DFT results

crystal	space group	functional	remark	top zone-centre optical mode [cm⁻¹]
La4MgAl2SiO12	R-3	r2SCAN	without LO-TO splitting	772